DFT results

Formula & Space group & Method & Volume of the unit cell [Å³] & Number of atoms in the cell \\
\hline
Sn₄Pt₃PdTi₄ & #215 & r2SCAN & 237.1 & 12 \\